Computed values

crystal	symmetry	system	method	remark	result	lab value
trigonal BeZnSeTe	P3m1, no. 156	+1.5% biaxial strain parallel to (0001)	LDA	-	energy relative to the unstrained cell 3.934 meV/atom; mean in-plane stress, positive in tension 2.120 GPa	-
W2CoOs4Ir	Amm2	-	r2SCAN	-	shear modulus 221.6 GPa; Young's modulus 556 GPa	-
delta-GaSe	P63mc	-	r2SCAN+rVV10	-	density 5.03 g/cm³; energy above competing phases -90 meV/atom; cohesive energy 3.54 eV/atom	GaSe (hexagonal, P63/mmc): density 5.03 g/cm³
GaAlAs2	P3m1	at 4 GPa	PBEsol	without LO-TO splitting	top optical phonon 377 cm⁻¹	-
CsKS2	P63/mmc	-	r2SCAN+rVV10	-	density 2.80 g/cm³; energy above competing phases 13 meV/atom; cohesive energy 3.08 eV/atom	-
cubic CuTeS	P2$_{1}$3, no. 198	-	r2SCAN	-	width of the hyperbolic range of photon energy 0.00 eV; chroma C* 7; lightness L* 72; redness a* -6; yellowness b* 4; share of sunlight that a flat surface absorbs 55 %	-
zinc-blende SiGe	-	-	PBE	-	volume 22.1 Å³ per atom	-
Cs₂HgPtF₆	#139	-	r2SCAN+rVV10	-	net moment 0.00 μB per atom	-
rhombohedral InScN$_{2}$	R3m, no. 160	-	PBEsol	without LO-TO splitting	top optical phonon 587 cm⁻¹	-
TiNbCN	P3m1	-	r2SCAN	-	resistivity times mean free path, ρλ (in the basal plane) 11.02 10⁻¹⁶ Ω m²; resistivity times mean free path, ρλ (along c) 17.67 10⁻¹⁶ Ω m²	-
KNi2S3	R-3m	-	r2SCAN	-	energy of formation -0.75 eV per atom	-
Na3Si5B3O16	P63	-	PBEsol	-	energy of formation -2.62 eV per atom	-